Calculations on Cs2AgBi [Cmcm, no. 63] with r2SCAN+rVV10 yield a D_calc of 5.67 g/cm³, an energy relative to competing phases of -6 meV atom⁻¹ and a cohesive energy of 2.24 eV per atom.
With r2SCAN meta-GGA, we obtain for Ba3Au [Cmcm, no. 63] a D_calc of 5.14 g/cm³.
Calculations on LaCo2Ir3 [P6/mmm, no. 191] with DFT (PBE) yield a D_calc of 13.87 g/cm³, an energy relative to competing phases of 65 meV atom⁻¹, a cohesive energy of 6.34 eV per atom and an electronic density of states at the Fermi level N(EF) of 1.43 per eV per atom.
Calculations on LiAgAl2S4 [Pc, no. 7] with DFT (PBE) yield a D_calc of 2.94 g/cm³, an energy relative to competing phases of -1 meV atom⁻¹ and a cohesive energy of 3.94 eV per atom.
Calculations on Mn9O10 [Cm] with r2SCAN+U yield a D_calc of 4.53 g/cm³.
Calculations on BaMgSb2 [P21/m, no. 11] with r2SCAN+rVV10 yield a D_calc of 5.19 g/cm³, an energy relative to competing phases of -5 meV atom⁻¹, a cohesive energy of 3.35 eV per atom and an electronic density of states at the Fermi level N(EF) of 0.01 per eV per atom.
With DFT (PBEsol), we obtain for Al2SbP [R-3m] a D_calc of 4.438 g/cm³, an average nearest-neighbor distance of 2.613 angstrom, a lattice constant a of 3.673 angstrom, a cell length c of 19.85 angstrom and an avg. NN distance at the Sb site (6 neighbors) of 2.871 angstrom.
Calculations on K2PtAs2 [Cmcm, no. 63] with r2SCAN+rVV10 yield a D_calc of 5.28 g/cm³, an energy relative to competing phases of 182 meV atom⁻¹, a cohesive energy of 3.24 eV per atom and an electronic density of states at the Fermi level N(EF) of 0.69 per eV per atom.